First-principles data

ThCu₄Au (space group F-43m) by DFT-r2SCAN => unit-cell volume (Z = 4) 374.9 Å³
In₄Ga₂PAs₅ (space group P3m1) by MACE-MPA-0 (machine-learned potential) => unit-cell volume (Z = 1) 326.6 Å³